First-principles data

Formula; Symmetry; Case; Theory; Remark; Result
CsLiTlBi(112̄0); R3m, No. 160; 9.8 Å thick layer; BEEF-vdW; -; surface ionization potential (IP) 3.28 eV
KSmS2; R-3m; -; r2SCAN+rVV10; 4f levels left out; "energy above the hull (EAH) 0.0 meV per atom; mass per unit volume 3.96 g/cc"